With r2SCAN, we obtain for Mo3B2 (space group P4/mbm) a vibrational entropy (50 K) of 3.5 J/(mol K), a vibrational entropy (100 K) of 21.0 J/(mol K), a vibrational entropy (200 K) of 63.0 J/(mol K), a vibrational entropy (298 K) of 99.0 J/(mol K), a vibrational entropy (600 K) of 175.5 J/(mol K) and a vibrational entropy (1000 K) of 236.5 J/(mol K).
With r2SCAN, we obtain for alpha-Ta5Si3 (space group I4/mcm) a vibrational entropy (50 K) of 18.4 J/(mol K), a vibrational entropy (100 K) of 71.2 J/(mol K), a vibrational entropy (200 K) of 164.8 J/(mol K), a vibrational entropy (298 K) of 232.8 J/(mol K), a vibrational entropy (600 K) of 364.0 J/(mol K) and a vibrational entropy (1000 K) of 464.0 J/(mol K). Experimentally, it has a standard entropy of 280.75 J/(mol K) (298 K).
Calculations on AgScP2S6 (space group P-31c) with r2SCAN+rVV10 yield a vibrational entropy (50 K) of 42 J/(mol K), a vibrational entropy (100 K) of 102 J/(mol K), a vibrational entropy (200 K) of 207 J/(mol K), a vibrational entropy (298 K) of 287 J/(mol K), a vibrational entropy (600 K) of 447 J/(mol K) and a vibrational entropy (1000 K) of 571 J/(mol K).
With r2SCAN+rVV10, we obtain for Be2(AsO4)(OH)·2H2O (space group P2_1/c) a vibrational entropy (50 K) of 12 J/(mol K), a vibrational entropy (100 K) of 44 J/(mol K), a vibrational entropy (200 K) of 111 J/(mol K), a vibrational entropy (298 K) of 177 J/(mol K), a vibrational entropy (600 K) of 340 J/(mol K) and a vibrational entropy (1000 K) of 491 J/(mol K).